DFT results

We ran r2SCAN meta-GGA on PdPt2Bi (space group Imma, orthorhombic) and found that its interband part of Im ε(ω) at a photon energy of 0.5 eV is 48, its interband part of Im ε(ω) at a photon energy of 0.75 eV is 42, its interband part of Im ε(ω) at a photon energy of 1 eV is 42, its interband part of Im ε(ω) at a photon energy of 1.25 eV is 40, its interband part of Im ε(ω) at a photon energy of 1.5 eV is 36 and its interband part of Im ε(ω) at a photon energy of 2 eV is 31.

When AgAu4Sn (space group C2/m) is calculated with r2SCAN meta-GGA, the interband part of Im ε(ω) at a photon energy of 0.5 eV is 77, the interband part of Im ε(ω) at a photon energy of 0.75 eV is 68, the interband part of Im ε(ω) at a photon energy of 1 eV is 44, the interband part of Im ε(ω) at a photon energy of 1.25 eV is 32, the interband part of Im ε(ω) at a photon energy of 1.5 eV is 21 and the interband part of Im ε(ω) at a photon energy of 2 eV is 12.

When MgHf3Zr4N8 (space group R-3m) is calculated with r2SCAN meta-GGA, the interband part of Im ε(ω) at a photon energy of 0.5 eV is 43, the interband part of Im ε(ω) at a photon energy of 0.75 eV is 29, the interband part of Im ε(ω) at a photon energy of 1 eV is 19, the interband part of Im ε(ω) at a photon energy of 1.25 eV is 14, the interband part of Im ε(ω) at a photon energy of 1.5 eV is 6.6 and the interband part of Im ε(ω) at a photon energy of 2 eV is 2.1.

When Ta2NbW (space group P4/mmm, tetragonal) is calculated with r2SCAN meta-GGA, the interband part of Im ε(ω) at a photon energy of 0.5 eV is 44, the interband part of Im ε(ω) at a photon energy of 0.75 eV is 32, the interband part of Im ε(ω) at a photon energy of 1 eV is 14, the interband part of Im ε(ω) at a photon energy of 1.25 eV is 12, the interband part of Im ε(ω) at a photon energy of 1.5 eV is 14 and the interband part of Im ε(ω) at a photon energy of 2 eV is 15.

We ran r2SCAN meta-GGA on PuSi (space group Pnma) and found that its interband part of Im ε(ω) at a photon energy of 3 eV is 15 and its interband part of Im ε(ω) at a photon energy of 5 eV is 9.4.

When TiRhIr (space group P63/mmc) is calculated with r2SCAN meta-GGA, the interband part of Im ε(ω) at a photon energy of 3 eV is 38 and the interband part of Im ε(ω) at a photon energy of 5 eV is 10.

We ran r²SCAN+rVV10 on Ba2PdBi6 (space group P-3m1, trigonal) and found that its interband part of Im ε(ω) at a photon energy of 3 eV is 9.9 and its interband part of Im ε(ω) at a photon energy of 5 eV is 5.9.

We ran r2SCAN meta-GGA on YAuIn2 (space group I4/mmm, tetragonal) and found that its interband part of Im ε(ω) at a photon energy of 3 eV is 9.3 and its interband part of Im ε(ω) at a photon energy of 5 eV is 6.2.

When Ca2Rh4ZnSn3 (space group P-4m2, tetragonal) is calculated with r2SCAN meta-GGA, the interband part of Im ε(ω) at a photon energy of 0.5 eV is 89, the interband part of Im ε(ω) at a photon energy of 0.75 eV is 43, the interband part of Im ε(ω) at a photon energy of 1 eV is 34, the interband part of Im ε(ω) at a photon energy of 1.25 eV is 30, the interband part of Im ε(ω) at a photon energy of 1.5 eV is 21 and the interband part of Im ε(ω) at a photon energy of 2 eV is 16.

When Mg2BiN (space group R-3m, rhombohedral) is calculated with r2SCAN meta-GGA, the interband part of Im ε(ω) at a photon energy of 3 eV is 8.9 and the interband part of Im ε(ω) at a photon energy of 5 eV is 8.8.

We ran r2SCAN meta-GGA on SrZn2GaAl (space group I4mm) and found that its interband part of Im ε(ω) at a photon energy of 3 eV is 18 and its interband part of Im ε(ω) at a photon energy of 5 eV is 4.3.

When MoGe2 (space group Pnma) is calculated with r2SCAN meta-GGA, the interband part of Im ε(ω) at a photon energy of 0.5 eV is 8.5, the interband part of Im ε(ω) at a photon energy of 0.75 eV is 8.4, the interband part of Im ε(ω) at a photon energy of 1 eV is 8.5, the interband part of Im ε(ω) at a photon energy of 1.25 eV is 8.6, the interband part of Im ε(ω) at a photon energy of 1.5 eV is 8.4 and the interband part of Im ε(ω) at a photon energy of 2 eV is 11.

We ran r2SCAN meta-GGA on Ca2Au6Ge (space group Fm-3m) and found that its interband part of Im ε(ω) at a photon energy of 3 eV is 4.0 and its interband part of Im ε(ω) at a photon energy of 5 eV is 4.5.

We ran r2SCAN meta-GGA on Sc2VIr5B2 (space group P4/mbm) and found that its interband part of Im ε(ω) at a photon energy of 0.5 eV is 19, its interband part of Im ε(ω) at a photon energy of 0.75 eV is 20, its interband part of Im ε(ω) at a photon energy of 1 eV is 18, its interband part of Im ε(ω) at a photon energy of 1.25 eV is 20, its interband part of Im ε(ω) at a photon energy of 1.5 eV is 23 and its interband part of Im ε(ω) at a photon energy of 2 eV is 26.

When quadruple perovskite GdCu3Mn4O12 is calculated with r²SCAN+U, the interband part of Im ε(ω) at a photon energy of 0.5 eV is 4.5, the interband part of Im ε(ω) at a photon energy of 0.75 eV is 2.1, the interband part of Im ε(ω) at a photon energy of 1 eV is 1.5, the interband part of Im ε(ω) at a photon energy of 1.25 eV is 1.4, the interband part of Im ε(ω) at a photon energy of 1.5 eV is 1.8 and the interband part of Im ε(ω) at a photon energy of 2 eV is 3.4.

We ran r2SCAN meta-GGA on SrNi3Ge2 (space group C2/m, monoclinic) and found that its interband part of Im ε(ω) at a photon energy of 3 eV is 8.0 and its interband part of Im ε(ω) at a photon energy of 5 eV is 6.2.

When MnRuPdAl (space group F-43m, cubic) is calculated with r2SCAN meta-GGA, the interband part of Im ε(ω) at a photon energy of 0.5 eV is 55, the interband part of Im ε(ω) at a photon energy of 0.75 eV is 40, the interband part of Im ε(ω) at a photon energy of 1 eV is 31, the interband part of Im ε(ω) at a photon energy of 1.25 eV is 30, the interband part of Im ε(ω) at a photon energy of 1.5 eV is 24 and the interband part of Im ε(ω) at a photon energy of 2 eV is 18.

We ran r2SCAN meta-GGA on Ca2PtIn8 (space group P4/mmm, tetragonal) and found that its interband part of Im ε(ω) at a photon energy of 0.5 eV is 73, its interband part of Im ε(ω) at a photon energy of 0.75 eV is 66, its interband part of Im ε(ω) at a photon energy of 1 eV is 62, its interband part of Im ε(ω) at a photon energy of 1.25 eV is 47, its interband part of Im ε(ω) at a photon energy of 1.5 eV is 37 and its interband part of Im ε(ω) at a photon energy of 2 eV is 21.

We ran r2SCAN meta-GGA on BaPd2Au (space group R-3m) and found that its interband part of Im ε(ω) at a photon energy of 0.5 eV is 32, its interband part of Im ε(ω) at a photon energy of 0.75 eV is 21, its interband part of Im ε(ω) at a photon energy of 1 eV is 14, its interband part of Im ε(ω) at a photon energy of 1.25 eV is 24, its interband part of Im ε(ω) at a photon energy of 1.5 eV is 24 and its interband part of Im ε(ω) at a photon energy of 2 eV is 19.

When TiNbIn2 (space group P4/mmm) is calculated with r2SCAN meta-GGA, the interband part of Im ε(ω) at a photon energy of 0.5 eV is 63, the interband part of Im ε(ω) at a photon energy of 0.75 eV is 44, the interband part of Im ε(ω) at a photon energy of 1 eV is 29, the interband part of Im ε(ω) at a photon energy of 1.25 eV is 22, the interband part of Im ε(ω) at a photon energy of 1.5 eV is 21 and the interband part of Im ε(ω) at a photon energy of 2 eV is 17.

When Ca3Ni2Zn4 (space group C2/m, monoclinic) is calculated with r2SCAN meta-GGA, the interband part of Im ε(ω) at a photon energy of 3 eV is 7.3 and the interband part of Im ε(ω) at a photon energy of 5 eV is 3.8.

When SrLaAl4 (space group F-43m) is calculated with r2SCAN meta-GGA, the interband part of Im ε(ω) at a photon energy of 0.5 eV is 78, the interband part of Im ε(ω) at a photon energy of 0.75 eV is 63, the interband part of Im ε(ω) at a photon energy of 1 eV is 35, the interband part of Im ε(ω) at a photon energy of 1.25 eV is 32, the interband part of Im ε(ω) at a photon energy of 1.5 eV is 29 and the interband part of Im ε(ω) at a photon energy of 2 eV is 23.

We ran r2SCAN meta-GGA on Nb3Mn2Ru (space group P4/mmm, tetragonal) and found that its interband part of Im ε(ω) at a photon energy of 3 eV is 27 and its interband part of Im ε(ω) at a photon energy of 5 eV is 20.

We ran r²SCAN+rVV10 on La4PtPS2 (space group P2/m, monoclinic) and found that its interband part of Im ε(ω) at a photon energy of 3 eV is 4.6 and its interband part of Im ε(ω) at a photon energy of 5 eV is 6.9.